orthorhombic Ca4Au3In (space group Pmmm, orthorhombic) | r2SCAN | n(Au 5d) per atom summed over filled states 9.8 | occupied Au 5d band center relative to the Fermi level -4.57 eV | n(In 5s) per atom summed over filled states 1.6 | occupied In 5s band center relative to the Fermi level -5.20 eV | n(In 5p) per atom summed over filled states 3.1 | occupied In 5p band center relative to the Fermi level -1.37 eV
orthorhombic CrTaO5 (space group Pnma, orthorhombic) | r²SCAN+U | abs(C_Q) for Ta 325 MHz | Ta NQR frequency ν_NQR (highest line) 65.6 MHz
tetragonal EuRh2As2 (space group I4/mmm, tetragonal) | r2SCAN | largest sphere-integrated spin magnetic moment 6.87 μB
trigonal NaMnNpBr6 (space group P-31c, trigonal) | r²SCAN+U | magnetic moment per atom 0.00 μB per atom
tetragonal Sc2WO6 (space group P4_2/mnm, tetragonal), V_{O}⁰, site 4f at 0.29 0.29 0, O-rich | r2SCAN | formation energy 6.03 eV
crystalline Zr3TaC4 gate electrode on a-ZrO2, with 2 interfacial O atoms per nm² | r2SCAN (remark: a learned potential made the glass) | vacuum WF of the gate electrode with the dielectric removed 5.335 eV | work of adhesion W_ad for rigid separation 3.885 J/m2
K3La2NpS6 (space group C2/m) | HSE06 | computed energy gap 2.09 eV
Ga2VBr2Cl6 (space group P-3) | r²SCAN+U+rVV10 shifted to the HSE06 gap | E_onset (direct absorption, α = 1/μm) 4.30 eV | computed E_onset − E_g 0.16 eV | E_onset (direct absorption, α = 10/μm) 6.27 eV | absorption coefficient at 589 nm from direct transitions 0.00 per μm | ideal solar conversion efficiency of a 0.5 micron thick PV cell without phonon-assisted absorption 0.0 %
HoOF (space group R-3m) | r2SCAN | phonon cutoff frequency 589 cm⁻¹ | maximum ω_LO(Γ) 589 cm⁻¹ | arithmetic mean of the phonon frequencies 295 cm⁻¹ | Debye temperature from the mean phonon frequency 565 K | largest frequency gap in the phonon band structure 0 cm⁻¹ | E_ZPE 54.8 meV per atom
orthorhombic Na2HgSnS2Te2 (space group Fmm2, orthorhombic), +0.5% uniaxial strain along [001] | r2SCAN | average volume per atom 32.4 Å³ per atom
Nb2TeO8 (space group C2/m) | r2SCAN | n(Nb 4d) per atom summed over filled states 2.6 | centre of gravity of the occupied Nb 4d states with respect to the top of the valence band -3.26 eV | n(Te 5s) per atom summed over filled states 0.6 | centre of gravity of the occupied Te 5s states with respect to the top of the valence band -9.41 eV | n(Te 5p) per atom summed over filled states 1.1 | centre of gravity of the occupied Te 5p states with respect to the top of the valence band -5.70 eV
cubic Mo3Mn3N (space group Fd-3m, cubic) | r2SCAN | average QTAIM charge of Mo 0.49 e | average QTAIM charge of Mn 0.04 e | average QTAIM charge of N -1.57 e
monoclinic YAgGe2 (space group P2_1/m, monoclinic) | r2SCAN | average QTAIM atomic volume of Y 16.7 Å^3 | average QTAIM atomic volume of Ag 19.4 Å^3 | average QTAIM atomic volume of Ge 22.6 Å^3
Mg14ZnIn (space group P4/mmm) | r2SCAN | abs(C_Q) for In 48.7 MHz | In NQR frequency ν_NQR (highest line) 8.12 MHz
CuIn3Sb2Te2 (space group P-4m2) | r²SCAN+rVV10 | density 5.82 g cm⁻³ | E_compound − E_competing phases 13 meV per atom | cohesion energy 3.07 eV/atom
monoclinic K2TbTmO4 (space group P2/m, monoclinic) | HSE06 (remark: 4f levels left out) | computed direct band gap 5.55 eV
tetragonal BaSr3Cl8 (space group I4/mmm, tetragonal) | r²SCAN+rVV10 | E_above_hull 18 meV per atom | cohesion energy 4.49 eV/atom | density 3.26 g cm⁻³
Zr5Al3C(10-10) on an InP(110) substrate | r²SCAN+rVV10 (remark: this method failed a lab check: work of separation) | work of separation 2.27 J/m2
monoclinic Mg8Zn2Ga (space group C2/m, monoclinic) | r2SCAN | abs(C_Q) for Ga 11.5 MHz | Ga NQR frequency ν_NQR (highest line) 6.44 MHz
tetragonal Ca2TiO4 (space group I4/mmm, tetragonal) | rigid-ion Morse (force field) | average volume per atom 12.4 Å³ per atom
rhombohedral Y3In3HfSe8 (space group R-3m, rhombohedral) | r²SCAN + SOC (remark: The undoped crystal's own electrons and holes change the coefficient by 10 μV/K or more up to 10¹⁸ per cm³ at 600 K and up to 10¹⁹ at 900 K, and the second set's often at heavier doping and lower temperature too. Those values hang on the gap, and on giving electrons and holes the same relaxation time. r2SCAN usually makes a gap too narrow. HSE06 gives these bands a gap of 0.60 eV) | Seebeck coefficient at zero doping and 300 K with 1/τ(E) ∝ DOS(E) 534 uV/K | Seebeck coefficient at zero doping and 600 K with 1/τ(E) ∝ DOS(E) 298 uV/K | Seebeck coefficient at zero doping and 900 K with 1/τ(E) ∝ DOS(E) 219 uV/K
trigonal HfSn4S4Se6 (space group P3m1, trigonal) | GW (G0W0 from PBE) | computed minimum direct energy gap 1.571 eV | median of the optical transition energies 5.384 eV
PbFCl-type CaHCl, at 300 K | r2SCAN | a-axis κ_ph within one 100 nm crystallite 5.3 W/m-K | κ_L ∥ b (within one 100 nm grain) 5.3 W/m-K | intragranular κ_lat along the c axis (grain size 100 nm) 3.1 W/m-K
tetragonal ScZnSn2 (space group P4/mmm, tetragonal) | r2SCAN | density of states at the Fermi level with spin-orbit coupling 0.44 per eV per atom
orthorhombic BaReH9 (space group Cmcm, orthorhombic) | r2SCAN | one-dimensional r.m.s. amplitude of vibration of barium atoms at 0 K 0.043 Å | one-dimensional r.m.s. amplitude of vibration of rhenium atoms at 0 K 0.036 Å | one-dimensional r.m.s. amplitude of vibration of hydrogen atoms at 0 K 0.154 Å
rhombohedral C8H12FeK2N12 (space group R-3, rhombohedral) | r²SCAN+rVV10 | energy separation ΔE to the next valence band 0.00 eV
Fe3V5O16 (space group P2) | HSE06 | max. abs. magnetic moment per Fe atom (within atomic spheres) 3.99 μB | max. abs. magnetic moment per V atom (within atomic spheres) 0.78 μB
tetragonal Ac2PuN4 (space group I4/mmm, tetragonal) | r2SCAN | reflectance at 450 nm 31 % | reflectance at 550 nm 27 % | reflectance at 633 nm 24 % | reflectance at 650 nm 24 %
N substituting for Si at the type-B NiSi2(111)/Si(111) interface, 1.95×10¹⁴ per cm² | r2SCAN (remark: another sort of site lies lower; an idealized interface; this method failed its lab check) | energy of segregation from the silicon interior to the interface -0.16 eV | energy to transfer the dopant from the NiSi2 interior to the interface -0.83 eV | partitioning energy (bulk NiSi2 minus bulk Si) 0.67 eV | n-SBH shift relative to the undoped interface -0.03 eV
RbErS2(10-14)/trigonal SiO2(10-10) heterostructure | r²SCAN+rVV10 with HSE06 band edges (remark: 4f levels left out) | valence band offset (film relative to the substrate) 4.49 eV | conduction band offset (film relative to the substrate) -0.211 eV
tetragonal AgIn2AsS2 (space group I-4m2, tetragonal) | HSE06 | computed energy gap 0.78 eV
trigonal SnGeSi4 (space group P-3m1, trigonal) | LAK (remark: doubtful: it includes the strain energy of another functional's geometry) | formation enthalpy 0.14 eV/atom